First-principles data

SrMg2Ag3 [#191]
functional: DFT-r2SCAN
rigidity modulus: 24.5 GPa
modulus of elasticity in tension: 63.5 GPa
Poisson ratio (ν): 0.29
density ρ: 5.59 g/cc
bulk modulus −V(∂P/∂V): 51.3 GPa
elastic anisotropy (universal index): 0.02